* K4Fe3BO8 [No. 9]: r2SCAN+U calculated least direct gap 2.87 eV
* rock-salt CaSe [No. 225], europium atom occupying a calcium lattice site: r2SCAN+rVV10 with HSE06 band edges zero phonon line (electron capture at charge +1) 2.08 eV, relaxation energy (electron capture at charge +1) 0.27 eV, mean phonon energy (electron capture at charge +1) 25 meV, lower bound on the Huang Rhys factor (electron capture at charge +1) 10.8, classical barrier to nonradiative capture (electron capture at charge +1) 3.00 eV, emission peak if radiative (electron capture at charge +1) 1.81 eV
* MnFeGa [I4mm]: r2SCAN electrons per atom (filled shells, Mn 3d) 5.7, band centre from the Fermi level (filled shells, Mn 3d) -2.52 eV, electrons per atom (filled shells, Fe 3d) 6.8, band centre from the Fermi level (filled shells, Fe 3d) -2.59 eV, electrons per atom (filled shells, Ga 4s) 1.2, band centre from the Fermi level (filled shells, Ga 4s) -7.44 eV
* BiCu3S4 [I-42m], at 300 K: r2SCAN (remark: metallic, and in good metals electrons carry most of the heat; the lattice part leaves out scattering by electrons, so may be too high) lattice thermal conductivity (a) 3.1 W/(m K), lattice thermal conductivity (b) 3.1 W/(m K), lattice thermal conductivity (c) 2.0 W/(m K)
* Zn3TeO2 [No. 36]: PET-MAD-S 1.6 (machine-learned potential) mean lattice thermal conductivity at 300 K 3.214 W/(m K), mean lattice thermal conductivity at 300 K with a single isotope of each element 3.275 W/(m K)
* Sc2AuS [Cmcm]: r2SCAN nearest neighbours (Sc–S) 2.57 Å, nearest neighbours (Sc–Au) 2.74 Å
* SrGa2S4 [Cccm]: r2SCAN rms displacement at 298 K (Sr, a) 0.128 Å, rms displacement at 298 K (Sr, b) 0.107 Å, rms displacement at 298 K (Sr, c) 0.104 Å, rms displacement at 298 K (Ga, a) 0.080 Å, rms displacement at 298 K (Ga, b) 0.108 Å, rms displacement at 298 K (Ga, c) 0.109 Å
* Sc3S4 [No. 12]: r2SCAN unscreened plasma energy of free electrons 3.21 eV, least unscreened plasma energy over polarisations 2.74 eV, lowest plasmon 1.46 eV, width of clear window above plasmon 1.26 eV, sunlight absorbed by an opaque piece 69 %, daylight through a 10 nm film 88 %